Computed values

ScBr2Cl in C2/m by r²SCAN + spin-orbit coupling => valence spin splitting 0.00 meV, valence spin splitting coefficient α 0.00 eV Å, conduction spin splitting 0.00 meV, conduction spin splitting coefficient α 0.00 eV Å
In5As3Se3 in Pmm2, #25 by HSE => computed band gap 0.87 eV
NaPb2NpBr8 in P2/m, #10 by r²SCAN+rVV10 shifted to the HSE06 gap => onset of direct absorption at 1 per μm 3.61 eV, computed onset above band gap 0.33 eV, onset of direct absorption at 10 per μm 4.43 eV, direct absorption at 589 nm 0.00 per μm, efficiency of an ideal solar cell 0.5 μm thick by direct absorption 1.0 %
MgZn2S3 in Imm2, #44, free holes by r²SCAN + spin-orbit coupling => highest power factor over relaxation time (300 K) 19 ×10¹⁰ W/(m K² s), highest power factor over relaxation time (600 K) 53 ×10¹⁰ W/(m K² s), highest power factor over relaxation time (900 K) 86 ×10¹⁰ W/(m K² s)